Compound; Symmetry; System; Functional; Result
CdGa4Sb4Se; R3m, rhombohedral; substitutional carbon impurity at the antimony site, 3a site at x = 0, y = 0, z = 0.75, growth conditions giving the lowest defect formation energy; r2SCAN+rVV10 with HSE06 band edges; defect formation energy with E_F halfway between the VBM and CBM 1.68 eV
Ti12PdAl3; P4/mmm, tetragonal; -; r²SCAN; "largest spin magnetic moment in an atom-centered sphere 0.45 Bohr magnetons; mean spin splitting ⟨ΔE_s⟩ of the filled bands (topmost 1 eV) 0.040 eV; average spin splitting within 1 eV above the conduction band minimum 0.053 eV; energy of the lowest competing magnetic order relative to the lowest altermagnetic order -6.0 meV per magnetic atom"
Ti3ZnN; P63/mmc; neutral H interstitial, 30-atom cell; HSE; density of electronic states g(E) within roughly 0.4 eV on either side of the Fermi level 0.247 states/eV per atom
Tl3CrF6; P2_1/c, monoclinic; -; r2SCAN+U; paramagnetic Curie–Weiss temperature 0.21 K
LiSi2N3; Cmc2_1, orthorhombic; substitutional oxygen impurity at the nitrogen site, 4a site at x = 0, y = 0.23, z = 0.57, growth conditions giving the lowest defect formation energy; r2SCAN with HSE06 band edges; "defect formation energy of the +1 charge state for E_F at the valence band edge -2.58 eV; defect formation energy of the 0 charge state for E_F at the valence band edge 2.67 eV; defect formation energy of the -1 charge state for E_F at the valence band edge 7.07 eV; defect formation energy of the -2 charge state for E_F at the valence band edge 12.85 eV; defect formation energy of the -3 charge state for E_F at the valence band edge 18.91 eV"
SnHf2SiO8; C2/m; -; GGA-PBEsol; incompressibility 218 GPa
RbAc2NpO6(O2); P2/m, monoclinic; -; r²SCAN; "m_h* (18° from a*) 1.9 mₑ; hole band mass in a direction inclined at 18° to [001] 7.2 mₑ"
LaZrGe3; P63/mmc; -; r²SCAN; E_f -0.81 eV/atom